Simulation summary

| formula | space group | case | method | E_vac − E_F [eV] |
|---|---|---|---|---|
| Y1 Zn12 | I4/mmm, #139 | (110) surface, terminated by 2 Zn over 2 Zn and 2 Zn | r2SCAN meta-GGA | 4.62 |
| TiPt2Cd | I4/mmm | (114) surface | r2SCAN meta-GGA | 4.32 |